Calculated properties

O4Sb2Sr [C2/m, no. 12] by r2SCAN+rVV10 → atomic volume 18.0 Å3/atom
Ac3K4O8Y [R-3m, no. 166] by r2SCAN → atomic volume 19.1 Å3/atom
BrI2In [P1, no. 1] by r2SCAN+rVV10 → atomic volume 36.7 Å3/atom
Li3Bi [P63/mmc] by PET-MAD-S 1.6 (machine-learned potential) → atomic volume 20.9 Å3/atom
Cs2Hg2Te3 [C2/m, no. 12] by HSE06 → atomic volume 43.5 Å3/atom
CsFeO8Se2 [P-3m1, no. 164] by r2SCAN+U → atomic volume 18.1 Å3/atom
BaMgO12Sn2Te2 [P312, no. 149] by r2SCAN → atomic volume 13.7 Å3/atom
AgLaO2 [P63/mmc, no. 194] by r2SCAN → atomic volume 19.4 Å3/atom
CeLi3Se6Th2 [C2/m, no. 12] by r2SCAN → atomic volume 24.6 Å3/atom
Mg2STe [P3m1, no. 156], +2.25% biaxial strain parallel to (0001) by PET-OMAD-S (machine-learned potential) → atomic volume 28.1 Å3/atom
H4O4Si3 [P21/c, no. 14] by r2SCAN+D4 → atomic volume 12.3 Å3/atom
MgIr2In [Fm-3m] by LDA → atomic volume 15.3 Å3/atom
CrPd3 [I4/mmm, no. 139] by r2SCAN → atomic volume 14.9 Å3/atom
GeHV3 [P42/mmc, no. 131] by r2SCAN → atomic volume 11.1 Å3/atom
ScAg3As2O8 [C2/m], +1.6% biaxial strain in the (100) plane by r2SCAN → atomic volume 13.6 Å3/atom
BaMgSi2Zn2 [P-3m1, no. 164] by r2SCAN → atomic volume 21.3 Å3/atom